Calculated properties

compound & symmetry & functional & result \\
\hline
SnPd2P & #62 & r²SCAN & phosphorus 3p occupation number per atom 3.5; normalized first moment of the occupied P 3p projected density of states about EF -4.37 eV \\
In2BiTe4 & #87 & r²SCAN+rVV10 & mh (∥ ab) 0.44 m0; m*h,∥c 3.1 m0 \\
CuZrGe & #62 & r²SCAN & E_f -0.64 eV per atom \\
alpha-As2Te3 & C2/m & rVV10 & c33 42.7 GPa; c44 33.1 GPa; c66 10.8 GPa \\